Na₃Bi₂VSe₆ (C2/m, #12); r2SCAN+rVV10; 300 K effective density of valence-band states NV 2.4e+19 cm^-3; energy offset ΔE to the next same-spin valence band 0.29 eV; absolute energy difference between the majority- and minority-spin VBMs 0.33 eV
SrPuO₂(SeO₃)₂ (P1̄, #2); r2SCAN meta-GGA; 300 K effective density of valence-band states NV 4e+20 cm^-3; energy offset ΔE to the next same-spin valence band 0.00 eV; absolute energy difference between the majority- and minority-spin VBMs 0.05 eV
RbPb2UBr8 (P2/m); r2SCAN+U; 300 K effective density of valence-band states NV 3e+20 cm^-3; energy offset ΔE to the next same-spin valence band 0.07 eV; absolute energy difference between the majority- and minority-spin VBMs 1.90 eV
Ag₂Ni₃F₈ (C2/m, #12); r2SCAN+U; 300 K effective density of valence-band states NV 6.3e+20 cm^-3; energy offset ΔE to the next same-spin valence band 0.00 eV; absolute energy difference between the majority- and minority-spin VBMs 0.07 eV
CsPuCl5 (C2/c); r2SCAN+rVV10; 300 K effective density of valence-band states NV 1.1e+20 cm^-3; energy offset ΔE to the next same-spin valence band 0.00 eV; absolute energy difference between the majority- and minority-spin VBMs 0.57 eV
Li₂CaMnCl₈ (P1̄, #2); r2SCAN+U+rVV10; 300 K effective density of valence-band states NV 2.6e+20 cm^-3; energy offset ΔE to the next same-spin valence band 0.03 eV; absolute energy difference between the majority- and minority-spin VBMs 0.04 eV
MoO(HSO₄)(SO₄) (P2₁/c, #14); r2SCAN+U+rVV10; 300 K effective density of valence-band states NV 2.1e+21 cm^-3; energy offset ΔE to the next same-spin valence band 0.00 eV
CuN₂F₂ (C2/m, #12); r2SCAN+rVV10; 300 K effective density of valence-band states NV 8.3e+20 cm^-3; energy offset ΔE to the next same-spin valence band 0.05 eV
GdI₂Cl (C2/m, #12); r2SCAN+rVV10; 300 K effective density of valence-band states NV 4.3e+19 cm^-3; energy offset ΔE to the next same-spin valence band 0.35 eV
LiAgIrF₆ (C2/c, #15); r2SCAN meta-GGA; 300 K effective density of valence-band states NV 6.1e+19 cm^-3; energy offset ΔE to the next same-spin valence band 0.13 eV; absolute energy difference between the majority- and minority-spin VBMs 0.19 eV
Mg₃₀ZnCoO₃₂ (P4/mmm, #123); r2SCAN+U; 300 K effective density of valence-band states NV 1e+20 cm^-3; energy offset ΔE to the next same-spin valence band 0.27 eV; absolute energy difference between the majority- and minority-spin VBMs 0.27 eV
InTa₄Te₆Se₂ (Imm2, #44); r2SCAN+rVV10; 300 K effective density of valence-band states NV 2.4e+20 cm^-3; energy offset ΔE to the next same-spin valence band 0.31 eV; absolute energy difference between the majority- and minority-spin VBMs 0.26 eV
Ca₂Cu₃O₄Br₂ (I4/mmm, #139); r2SCAN meta-GGA; 300 K effective density of valence-band states NV 7e+19 cm^-3; energy offset ΔE to the next same-spin valence band 0.76 eV; absolute energy difference between the majority- and minority-spin VBMs 0.17 eV